DFT results

DFT (r2SCAN) predicts that Ni5FeMg2B2 (P4/mbm) has a field gradient Vzz (B) of -0.43 ×10²¹ V/m², a field gradient's asymmetry (B) of 0.54, a quadrupole coupling size (B) of 0.427 MHz and a highest NQR line (B) of 0.223 MHz. DFT (r2SCAN) predicts that PdMn4V5 (P4/mmm) has an energy of formation of -0.18 eV per atom. DFT (r2SCAN) predicts that Y3WO9B (P6_3) has a shear modulus of 65.3 GPa, a Young's modulus of 167 GPa, a Poisson ratio of 0.28, a density of 6.06 g/cm³, a hydrostatic bulk modulus of 126 GPa and a universal anisotropy index of 0.07. DFT (r2SCAN) gives Hf4C2SbP (P-6m2) a field gradient Vzz (P) of -0.12 ×10²¹ V/m² and a field gradient's asymmetry (P) of 0.00. r2SCAN+rVV10 predicts that ErRbGeBr6 (P312) (remark: 4f levels left out) has an energy above hull of 27 meV/atom and a density of 4.12 g/cm³. r2SCAN+rVV10 with HSE06 band edges predicts that the point defect In_Se in In2Mg2Se5 (P-3m1) (site 2d at 1/3 2/3 0.4) (remark: further charges may be stable) has a transition level above valence band (+1/0) of 0.92 eV, a transition level below conduction band (+1/0) of 0.53 eV, a transition level above valence band (0/-1) of 1.00 eV and a transition level below conduction band (0/-1) of 0.44 eV. DFT (r2SCAN) predicts that VCa6N5 (P6_3/mcm) has a mean electron mass of 1.00 electron masses. DFT (r2SCAN) gives OsAc2NaO6 (P2_1/c) an electron density of states mass of 3.9 m_e, an effective density of conduction states at 300 K of 1.9e+20 per cm³, a distance to the next conduction band of its spin of 0.07 eV, a hole mass of 4.1 m_e, a hole density of states mass of 4.6 m_e and an effective density of valence states at 300 K of 2.4e+20 per cm³. DFT (r2SCAN) predicts that the Zn 2p XPS peak of ZnLa2O4 (C2/m) (reference: zinc, in space group 194) has a binding energy from the valence band top of 1020.30 eV, a binding energy shift of -1.50 eV, an initial state part of the shift of -3.28 eV and a screening part of the shift of 1.79 eV. r2SCAN with spin–orbit coupling predicts that valence-band holes in zinc-blende silver iodide has a Seebeck coefficient at 900 K (doping 1e+18 per cm³) of 663 μV/K, a Seebeck coefficient at 900 K (doping 1e+19 per cm³) of 466 μV/K, a Seebeck coefficient at 900 K (doping 1e+20 per cm³) of 272 μV/K and a Seebeck coefficient at 900 K (doping 1e+21 per cm³) of 114 μV/K. DFT (r2SCAN) predicts that Ag3La4O4S4 (I-42m) has a mean Bader basin volume (Ag) of 19.2 Å³, a mean Bader basin volume (La) of 19.5 Å³, a mean Bader basin volume (O) of 12.9 Å³ and a mean Bader basin volume (S) of 26.4 Å³. DFT (r2SCAN) gives hexagonal lithium antimonide (P6_3/mmc) an elastic constant (C11) of 77.2 GPa, an elastic constant (C12) of 15.1 GPa, an elastic constant (C13) of 1.5 GPa, an elastic constant (C33) of 76.5 GPa and an elastic constant (C44) of 17.2 GPa. PET-OMat-S (machine-learned potential) predicts that Cu3Co3Fe2 (P-4m2) has a volume of 11.4 Å³ per atom. DFT (r2SCAN) predicts that Li2GeF6 (P321) has a rms displacement along one axis at 298 K (Li) of 0.131 Å, a rms displacement along one axis at 298 K (Ge) of 0.084 Å and a rms displacement along one axis at 298 K (F) of 0.109 Å. DFT (r2SCAN) predicts that SnAl2Pd8 (C2/m) has an absorption of a small sphere in water (400 to 700 nm) of 22 μm²/μm³ and an absorption of a small sphere in water (700 to 1350 nm) of 5.3 μm²/μm³. hybrid DFT (HSE06) gives the Cr 2p3/2 core level of ScCrO3 (Pnma) a binding energy from the valence band top of 573.32 eV.